Simulation summary

GdB<sub>2</sub>C<sub>2</sub> [P4/mbm, tetragonal] was studied in DFT (r2SCAN), where its optical reflectivity R at 450 nm equals 23 %, its optical reflectivity R at 550 nm equals 26 %, its optical reflectivity R at 633 nm equals 33 % and its optical reflectivity R at 650 nm equals 36 %.

Sb [Pm-3m] was studied in r2SCAN+rVV10, where its optical reflectivity R at 450 nm equals 94 %, its optical reflectivity R at 550 nm equals 94 %, its optical reflectivity R at 633 nm equals 93 % and its optical reflectivity R at 650 nm equals 93 %.

Ga<sub>3</sub>Pt<sub>4</sub>HfSr<sub>2</sub> [P-4m2, tetragonal] was studied in DFT (r2SCAN), where its optical reflectivity R at 450 nm equals 46 %, its optical reflectivity R at 550 nm equals 43 %, its optical reflectivity R at 633 nm equals 57 % and its optical reflectivity R at 650 nm equals 59 %.

In<sub>4</sub>LaSr<sub>2</sub>Ba [R-3m, rhombohedral] was studied in DFT (r2SCAN), where its optical reflectivity R at 450 nm equals 60 %, its optical reflectivity R at 550 nm equals 65 %, its optical reflectivity R at 633 nm equals 64 % and its optical reflectivity R at 650 nm equals 63 %.

Within DFT (r2SCAN), SrPtZn2Al [Imm2] is found to have an optical reflectivity R at 450 nm of 66 %, an optical reflectivity R at 550 nm of 73 %, an optical reflectivity R at 633 nm of 74 % and an optical reflectivity R at 650 nm of 74 %.

Mg<sub>2</sub>Y<sub>3</sub>La [P4/mmm, tetragonal] was studied in DFT (r2SCAN), where its optical reflectivity R at 450 nm equals 60 %, its optical reflectivity R at 550 nm equals 58 %, its optical reflectivity R at 633 nm equals 57 % and its optical reflectivity R at 650 nm equals 57 %.

Zn<sub>3</sub>IrLa<sub>2</sub> [Cm, monoclinic] was studied in DFT (r2SCAN), where its optical reflectivity R at 450 nm equals 53 %, its optical reflectivity R at 550 nm equals 51 %, its optical reflectivity R at 633 nm equals 59 % and its optical reflectivity R at 650 nm equals 60 %.

In<sub>2</sub>Cu<sub>3</sub>PdZr<sub>2</sub> [P-4m2, tetragonal] was studied in DFT (r2SCAN), where its optical reflectivity R at 450 nm equals 40 %, its optical reflectivity R at 550 nm equals 40 %, its optical reflectivity R at 633 nm equals 48 % and its optical reflectivity R at 650 nm equals 49 %.